Within r2SCAN+rVV10, La5Bi4As [I4/mmm] is found to have a real part of the dielectric function at 633 nm of 9.3 and an imaginary dielectric function ε2(633 nm) of 9.1.
Y2MnAuC [P4/mmm] was studied in r2SCAN, where its real part of the dielectric function at 633 nm equals 4.2 and its imaginary dielectric function ε2(633 nm) equals 13.
L12 ScPd3 [Pm-3m] was studied in r2SCAN, where its real part of the dielectric function at 633 nm equals 26 and its imaginary dielectric function ε2(633 nm) equals 22.
YMgZn2 [P6_3/mmc] was studied in r2SCAN, where its real part of the dielectric function at 633 nm equals -1.1 and its imaginary dielectric function ε2(633 nm) equals 23.
Within r2SCAN, NpCu2Ge2 [I4/mmm] is found to have a real part of the dielectric function at 633 nm of 0.58 and an imaginary dielectric function ε2(633 nm) of 18.
Within r2SCAN, WCo2RuP4 [P-6m2] is found to have a real part of the dielectric function at 633 nm of -2.5 and an imaginary dielectric function ε2(633 nm) of 19.
Within r2SCAN, BaPt2Si2 [C2/c] is found to have a real part of the dielectric function at 633 nm of 2.5 and an imaginary dielectric function ε2(633 nm) of 16.
Within r2SCAN, ScNi2Cu3 [P6/mmm] is found to have a real part of the dielectric function at 633 nm of -2.4 and an imaginary dielectric function ε2(633 nm) of 18.
YbCo2Ge2 [I4/mmm] was studied in r2SCAN, where its real part of the dielectric function at 633 nm equals -1.3 and its imaginary dielectric function ε2(633 nm) equals 13.
Within r2SCAN, CoNiCu2 [R3m] is found to have a real part of the dielectric function at 633 nm of -14 and an imaginary dielectric function ε2(633 nm) of 18.
SrPtSb2 [P2_1/m] was studied in r2SCAN+rVV10, where its real part of the dielectric function at 633 nm equals 0.45 and its imaginary dielectric function ε2(633 nm) equals 12.
Within r2SCAN, HfPd3Au2 [Cmmm] is found to have a real part of the dielectric function at 633 nm of 4.5 and an imaginary dielectric function ε2(633 nm) of 23.